## Ni3Si (trinickel silicide) (P63/mmc)
PET-OMat, by thermodynamic integration results
melting temperature Tm calculated with a foundation potential: 1229 K
ΔH_fus (uMLIP): 40.8 kJ/mol
ΔV/V on melting (uMLIP): 4.1 %
experiment: Ni3Si (β3, C2/m): melting point = 1180 °C (incongruent (peritectic))

## FeGa3 (iron trigallide) (P42/mnm)
PET-OMat, by thermodynamic integration results
melting temperature Tm calculated with a foundation potential: 1119 K
ΔH_fus (uMLIP): 99.2 kJ/mol
ΔV/V on melting (uMLIP): 8.9 %
experiment: melting point = 824 °C (CoGa3 type, incongruent (peritectic))

## NiPd2Te2 (Ibam)
PET-OMat, by thermodynamic integration results
melting temperature Tm calculated with a foundation potential: 724 K
ΔH_fus (uMLIP): 61.0 kJ/mol
ΔV/V on melting (uMLIP): 6.4 %

## La2Pd15Ag2 (R-3m)
PET-MAD, by thermodynamic integration results
melting temperature Tm calculated with a foundation potential: 932 K
ΔH_fus (uMLIP): 154 kJ/mol
ΔV/V on melting (uMLIP): -0.1 %

## NiSi2 (Fm-3m)
PET-OMat, by thermodynamic integration results
melting temperature Tm calculated with a foundation potential: 1245 K
ΔH_fus (uMLIP): 81.0 kJ/mol
ΔV/V on melting (uMLIP): 4.3 %
experiment: melting point = 993 °C (CaF2 type)

## Ta6Ni16Ge7 (Fm-3m)
PET-OMat, by thermodynamic integration results
melting temperature Tm calculated with a foundation potential: 1188 K
ΔH_fus (uMLIP): 464 kJ/mol
ΔV/V on melting (uMLIP): 4.9 %

## Sc6Ni8Ir8Si7 (Fm-3m)
PET-OMat, by thermodynamic integration results
melting temperature Tm calculated with a foundation potential: 1076 K
ΔH_fus (uMLIP): 371 kJ/mol
ΔV/V on melting (uMLIP): 3.7 %

## Heusler ScPd2Al (Fm-3m)
PET-MAD, by thermodynamic integration results
melting temperature Tm calculated with a foundation potential: 1585 K
ΔH_fus (uMLIP): 84.4 kJ/mol
ΔV/V on melting (uMLIP): 6.4 %

## Sc2Rh6P (Fm-3m)
PET-MAD, by thermodynamic integration results
melting temperature Tm calculated with a foundation potential: 1718 K
ΔH_fus (uMLIP): 224.1 kJ/mol
ΔV/V on melting (uMLIP): 2.6 %